{"compound": "Si₇C", "space_group": "Amm2, orthorhombic", "method": "DFT-r2SCAN", "unit-cell volume (16 atoms) [Å³]": 279.2}
{"compound": "Mn₃NiS₆", "space_group": "R3̄, rhombohedral", "method": "DFT-r2SCAN", "remark": "doubtful", "unit cell volume (hexagonal axes, Z = 3) [Å³]": 513.5, "volume per atom [Å³]": 17.12}
{"compound": "B1 magnesium oxide", "method": "SevenNet-0+D3(BJ) (machine-learned potential)", "cell volume V (Z = 4) [Å³]": 74.21}
{"compound": "ScIn₂AlGaN₅", "space_group": "Cm, monoclinic", "method": "DFT-r2SCAN", "unit cell volume [Å³]": 266.3, "number of formula units Z": 2, "volume per atom [Å³]": 13.31}
{"compound": "SnI4", "space_group": "P-43m", "method": "rev-vdW-DF2", "unit cell volume (5 atoms) [Å³]": 223.7, "volume per atom [Å³]": 44.74}
{"compound": "Sb₃Se₄", "space_group": "C2/m, monoclinic", "method": "vdW-DF-cx", "volume of the unit cell [Å³]": 376.2, "number of formula units Z": 2, "volume per atom [Å³]": 26.87}
{"compound": "YMgAgZn", "space_group": "F4̄3m, cubic", "method": "DFT-r2SCAN", "conventional cell volume [Å³]": 325.8, "number of atoms in the cell": 16}
{"compound": "NbTiGe", "space_group": "I4/mmm, tetragonal", "method": "DFT-PBEsol", "unit cell volume (Z = 4) [Å³]": 191.9}